{"compound": "Lu₃In₃GeF₂₂", "space_group": "No. 148", "method": "DFT-r2SCAN", "mass density [g/cc]": 4.99, "energy above the convex hull of competing phases [meV/atom]": 29, "cohesive energy Ec [eV/atom]": 4.87}
{"compound": "CaMgSi", "space_group": "Pnma", "method": "r2SCAN+rVV10", "mass density [g/cc]": 2.26, "cohesive energy Ec [eV/atom]": 3.46}
{"compound": "GdO(OH)", "space_group": "No. 31", "method": "DFT-r2SCAN", "mass density [g/cc]": 6.93, "energy above the convex hull of competing phases [meV/atom]": 33, "cohesive energy Ec [eV/atom]": 5.76}
{"compound": "Tl₂CO₃", "space_group": "No. 12", "method": "DFT-r2SCAN", "mass density [g/cc]": 7.15, "energy above the convex hull of competing phases [meV/atom]": -212, "cohesive energy Ec [eV/atom]": 4.61, "observed": "density = 7.11 g/cm³ (monoclinic, 298 K)"}
{"compound": "ThNiSn", "space_group": "No. 216", "method": "DFT-r2SCAN", "mass density [g/cc]": 9.63, "energy above the convex hull of competing phases [meV/atom]": -107, "cohesive energy Ec [eV/atom]": 5.35}
{"compound": "Na₂CoO₃", "space_group": "No. 63", "method": "DFT-r2SCAN", "mass density [g/cc]": 3.56, "energy above the convex hull of competing phases [meV/atom]": 52, "cohesive energy Ec [eV/atom]": 3.99}
{"compound": "Sr₂Eu₂Bi₂O", "space_group": "No. 139", "method": "DFT-r2SCAN", "mass density [g/cc]": 7.07, "energy above the convex hull of competing phases [meV/atom]": -20, "cohesive energy Ec [eV/atom]": 3.92, "electronic DOS g(EF) [per eV per atom]": 0.06}
{"compound": "Cr₂OF₅", "space_group": "No. 5", "method": "r2SCAN+U+rVV10", "mass density [g/cc]": 4.07, "energy above the convex hull of competing phases [meV/atom]": 56}
{"compound": "Li₂BaCdAs₂", "space_group": "No. 26", "method": "DFT-r2SCAN", "mass density [g/cc]": 4.88, "energy above the convex hull of competing phases [meV/atom]": 0, "cohesive energy Ec [eV/atom]": 2.92}
{"compound": "BeZrTe", "space_group": "No. 139", "method": "r2SCAN+rVV10", "mass density [g/cc]": 6.31, "energy above the convex hull of competing phases [meV/atom]": 418, "cohesive energy Ec [eV/atom]": 4.48, "electronic DOS g(EF) [per eV per atom]": 0.57}
{"compound": "MnRuSb", "space_group": "No. 129", "method": "DFT-r2SCAN", "mass density [g/cc]": 8.35, "cohesive energy Ec [eV/atom]": 4.27, "electronic DOS g(EF) [per eV per atom]": 0.283}
{"compound": "LiAlO₂", "space_group": "No. 186", "method": "DFT-PBE", "mass density [g/cc]": 3.27, "energy above the convex hull of competing phases [meV/atom]": 57, "cohesive energy Ec [eV/atom]": 5.49, "observed": "LiAlO2 (phase not stated): density = 2.55 g/cm³"}
{"compound": "NpAs", "space_group": "No. 225", "method": "r2SCAN+rVV10", "mass density [g/cc]": 10.05, "energy above the convex hull of competing phases [meV/atom]": -191, "cohesive energy Ec [eV/atom]": 5.31, "electronic DOS g(EF) [per eV per atom]": 0.26}
{"compound": "rock-salt CsF", "space_group": "Fm-3m", "system": "-3% biaxial strain in the (001) plane", "method": "DFT-r2SCAN", "mass density [g/cc]": 4.852, "average nearest-neighbor distance ⟨dNN⟩ [angstrom]": 2.917, "minimum first-shell distance around F [angstrom]": 2.917, "largest F–ligand distance in the first coordination shell [angstrom]": 3.056, "lattice strain perpendicular to the (001) planes [%]": 1.613, "observed": "unstrained CsF (NaCl structure, Fm-3m): density = 4.627 g/cm³"}
{"compound": "Rb3V2Cl7", "space_group": "Cmmm", "method": "r2SCAN+rVV10", "mass density [g/cc]": 3.13, "energy above the convex hull of competing phases [meV/atom]": 39, "cohesive energy Ec [eV/atom]": 3.84}
{"compound": "Sc2Ti2B5C", "space_group": "P-3m1", "method": "DFT-r2SCAN", "mass density [g/cc]": 4.01, "cohesive energy Ec [eV/atom]": 6.49, "electronic DOS g(EF) [per eV per atom]": 0.191}
{"compound": "TiFeAs", "space_group": "No. 189", "method": "DFT-r2SCAN", "mass density [g/cc]": 7.11, "energy above the convex hull of competing phases [meV/atom]": 28, "cohesive energy Ec [eV/atom]": 4.75, "electronic DOS g(EF) [per eV per atom]": 0.48}
{"compound": "KCeZn₄Ge₄", "space_group": "No. 65", "method": "DFT-PBE", "mass density [g/cc]": 5.95, "energy above the convex hull of competing phases [meV/atom]": 41, "cohesive energy Ec [eV/atom]": 2.69, "electronic DOS g(EF) [per eV per atom]": 0.90}
{"compound": "Na₆H₂TeS", "space_group": "No. 121", "method": "r2SCAN+rVV10", "mass density [g/cc]": 2.60, "cohesive energy Ec [eV/atom]": 2.51}
{"compound": "CsScS2", "space_group": "I-42d", "method": "r2SCAN+rVV10", "mass density [g/cc]": 3.07, "energy above the convex hull of competing phases [meV/atom]": 137, "cohesive energy Ec [eV/atom]": 4.65}
{"compound": "RaBa₂ScS₄F", "space_group": "No. 140", "method": "DFT-r2SCAN", "mass density [g/cc]": 4.61, "cohesive energy Ec [eV/atom]": 5.03}
{"compound": "Ba3SiO", "space_group": "Pnma", "method": "DFT-PBE", "mass density [g/cc]": 4.85, "cohesive energy Ec [eV/atom]": 3.89}
{"compound": "Ta3Ir", "space_group": "Pm-3n", "method": "DFT-r2SCAN", "mass density [g/cc]": 17.98, "energy above the convex hull of competing phases [meV/atom]": -136, "cohesive energy Ec [eV/atom]": 8.29, "electronic DOS g(EF) [per eV per atom]": 0.30}
{"compound": "BaCdSb2", "space_group": "I4/mmm", "method": "DFT-r2SCAN", "mass density [g/cc]": 6.31, "energy above the convex hull of competing phases [meV/atom]": 17, "cohesive energy Ec [eV/atom]": 2.81, "electronic DOS g(EF) [per eV per atom]": 0.16, "observed": "density = 6.56 g/cm³ (SrZnBi2 type, single crystal, X-ray density, X-ray diffraction)"}
{"compound": "BaP₃", "space_group": "No. 14", "method": "r2SCAN+rVV10", "mass density [g/cc]": 3.83, "energy above the convex hull of competing phases [meV/atom]": 12, "cohesive energy Ec [eV/atom]": 4.05}
{"compound": "(PCl₃)(P₄O₉)", "space_group": "No. 8", "method": "r2SCAN+D4", "mass density [g/cc]": 2.13, "energy above the convex hull of competing phases [meV/atom]": 54}
{"compound": "Ti2CSb2", "space_group": "R-3m", "method": "r2SCAN+rVV10", "mass density [g/cc]": 6.23, "energy above the convex hull of competing phases [meV/atom]": 46, "cohesive energy Ec [eV/atom]": 5.26, "electronic DOS g(EF) [per eV per atom]": 0.37}
{"compound": "Ba2MgGe2O7", "space_group": "P-421m", "method": "DFT-r2SCAN", "mass density [g/cc]": 4.72, "energy above the convex hull of competing phases [meV/atom]": -17, "cohesive energy Ec [eV/atom]": 5.39}
{"compound": "Li₅CoO₄", "space_group": "No. 59", "method": "DFT-r2SCAN", "mass density [g/cc]": 2.76, "energy above the convex hull of competing phases [meV/atom]": 64, "cohesive energy Ec [eV/atom]": 4.22}
{"compound": "K₂MgSi₂O₆", "space_group": "No. 121", "method": "DFT-r2SCAN", "mass density [g/cc]": 1.94, "energy above the convex hull of competing phases [meV/atom]": 6, "cohesive energy Ec [eV/atom]": 5.50}
{"compound": "KGd₂N₂", "space_group": "No. 139", "method": "DFT-r2SCAN", "mass density [g/cc]": 5.73, "energy above the convex hull of competing phases [meV/atom]": 306, "cohesive energy Ec [eV/atom]": 4.81, "electronic DOS g(EF) [per eV per atom]": 0.22}
{"compound": "La₂CuFeO₆", "space_group": "No. 148", "method": "r2SCAN+U", "mass density [g/cc]": 6.94, "energy above the convex hull of competing phases [meV/atom]": -3}